First-principles data

Q: What does r2SCAN give for the (103) surface of Sr3Ru2O7 (space group I4/mmm) (ending in O over Sr and RuO and, on the other side, ending in O over RuO)?
A: The averaged surface energy E_surf is 1.43 J m-2 and the tensile surface stress averaged over both faces and all in-plane directions is 0.1 N/m.

Q: What does r2SCAN give for SrAuZn₃(101) (space group I4mm) (top layer Sr, then Zn and Au and, on the other side, top layer Zn, then Zn and Au)?
A: The averaged surface energy E_surf is 0.91 J m-2 and the tensile surface stress averaged over both faces and all in-plane directions is 0.0 N/m.

Q: What does r²SCAN+rVV10 give for ordered InSb₀.₅P₀.₅(101) (space group I4̄2d) (top layer half a layer of Sb, then In)?
A: The averaged surface energy E_surf is 0.79 J m-2 and the tensile surface stress averaged over both faces and all in-plane directions is 1.2 N/m.

Task: estimate the r2SCAN result for the (11-21) surface of Y3Mg3AgAu2 (space group P-62m) (ending in 2 Au over 2 Y and, on the other side, ending in MgAg over Y).
Answer: averaged surface energy E_surf 1.07 J m-2 and tensile surface stress averaged over both faces and all in-plane directions 0.5 N/m